Computed values

Crystal; Space group; Method; Remark; Result
monoclinic Nb3Ta3As3Sb2P; C2; PBEsol; -; "unit cell volume 432.6 Å³; number of atoms in the cell 24"
tetragonal NbTaN; P4/nmm; PET-OMat-S (machine-learned potential); -; "cell volume V 80.18 Å³; number of formula units Z 2"
CsCl-type iron monoaluminide; -; PBE; -; unit cell volume (2 atoms) 23.79 Å³
layered alpha-lithium aluminate; -; HSE06; -; "cell volume V (hexagonal axes) 95.64 Å³; number of formula units Z 3"
W2HfSnS8; Pmm2; PBE+D3(BJ); -; "unit cell volume 237.1 Å³; number of atoms in the cell 12"
rhombohedral Pb5S3Se2; R-3m; PBEsol; -; "cell volume (hexagonal axes) 802.3 Å³; number of formula units Z 3"
CrTa18Nb4WS16; Pm; r2SCAN+rVV10; -; "cell volume 718.4 Å³; number of formula units Z 1; volume per atom 17.96 Å³"
orthorhombic BaP2N4; Ima2; PBE; -; cell volume V (Z = 4) 380.2 Å³
C4H6Se2; P21/c; PET-OMAD-S+D3(BJ) (machine-learned potential); doubtful: it relaxed to a cell whose proportions differ from the given one's by over 8%; "unit cell volume 543.4 Å³; number of formula units Z 4"
triclinic SrP2Cr2O8; P1; PBE+U; -; "volume of the unit cell 176.9 Å³; number of formula units Z 1; volume per atom 13.61 Å³"
hexagonal WZnN2; P63mc; r2SCAN; -; "conventional cell volume 84.40 Å³; number of atoms in the cell 8"
trigonal SnMg2Y3; P-3m1; r2SCAN; -; "conventional cell volume (Z = 1) 160.4 Å³; volume per atom 26.74 Å³"